Al4W2Ca(211) (I4/mmm); r²SCAN; surface formation energy 1.90 J/m2
ordered CuGaSe1.5S0.5 (C2); r²SCAN; static dielectric constant 11.3
YLa6Te8 (Fm-3m); r²SCAN+rVV10; absorptive part of the interband relative permittivity at 3 eV 4.6; absorptive part of the interband relative permittivity at 5 eV 10
CsIF4 (I4/mcm); r²SCAN; I–F nearest-neighbor distance 2.04 Å; Cs–F nearest-neighbor distance 3.07 Å
RuSr2S4 (I4/mmm); OFR2; density of electronic states g(E) within roughly 0.2 eV on either side of the Fermi level 0.677 states/eV per atom
MoZr2HfC4 (R3m), Mn_Mo, 1-in-4 replacement; r²SCAN; density of electronic states g(E) within roughly 0.4 eV on either side of the Fermi level 0.246 states/eV per atom; spin polarization near the Fermi level 2.34 %; net spin magnetic moment per cell 2.783 μB; maximum local spin moment 2.914 μB
MnCd2I5Cl (Cm), [100] axis strained uniaxially by +3%; LDA; maximum local spin moment 4.509 μB; total energy per atom referenced to zero strain 3.774 meV per atom; uniaxial stress (tension positive) 1.345 GPa
delafossite silver nickelate (R-3m); HSE06; calculated min. direct gap 0.73 eV
Pt2Si (I4/mmm), dilute V solute; r²SCAN (remark: it replaces Si; with a chemical potential of -1.88 eV for the replaced atom); solution energy referenced to the solute's elemental chemical potential -0.22 eV
Ta2InS4 (Imm2); r²SCAN; calculated energy gap 0.00 eV
ZnRu4Ta3 (P4/mmm); r²SCAN; Ta 5d partial density of states at the Fermi level per eV per Ta atom 0.53; Ru 4d partial density of states at the Fermi level per eV per Ru atom 0.48; Zn 3d partial density of states at the Fermi level per eV per Zn atom 0.005
Ca2MgC3O9 (P31c), T = 300 K; r²SCAN; phonon frequency below which 50% of the heat is carried for a grain size of 100 nm 84 cm-1